Computed values

- Li2InBS4 in I-4: DFT (r2SCAN) unit cell volume (Z = 2) 300.1 Å³
- Cs5Ge3 in C2: DFT (r2SCAN) unit cell volume 3852 Å³, number of formula units Z 8